formula, theory, remark, electron barrier [eV], hole barrier [eV]
"NiS(11-20) contact on HfS3(001), fit 2", r2SCAN+rVV10 with HSE06 band edges, this method failed a lab check: a barrier's change between two metals on one substrate, 0.528, 1.41
MnPt(110) contact on Na2Se(111), r2SCAN+rVV10 with HSE06 band edges, this method failed a lab check: a barrier's change between two metals on one substrate, 0.716, 2.23
TaAs2(10-1) contact on YNiSb(110), r2SCAN+rVV10 with HSE06 band edges, this method failed a lab check: a barrier's change between two metals on one substrate, 0.23, 0.17
ZrSi(010) contact on Pb2OClF(010), r2SCAN+rVV10 with HSE06 band edges, this method failed a lab check: a barrier's change between two metals on one substrate, 0.40, 2.94
Er5Ga3 on AlGaN2(0001), r2SCAN with HSE06 band edges, this method failed its lab check; 4f levels left out, 2.12, 2.07
Pt(111) contact on SbI3(0001), r2SCAN+rVV10 with HSE06 band edges, this method failed a lab check: a barrier's change between two metals on one substrate, 0.62, 1.57
Sn(101) contact on BAs(111)B, r2SCAN+rVV10 with HSE06 band edges, this method failed a lab check: a barrier's change between two metals on one substrate, 1.46, 0.29
Ti/InAlP2(001), r2SCAN with HSE06 band edges, this method failed a lab check: a barrier's change between two contacts on one III–V crystal; this method failed a lab check: a barrier's change between two nitrides or other such compounds on Si or Ge, 0.92, 1.31